Calculated properties

Task: estimate the r2SCAN+D4 result for ZrTe3 (P21/m).
Answer: unit-cell volume 239.2 Å³ and number of formula units Z 2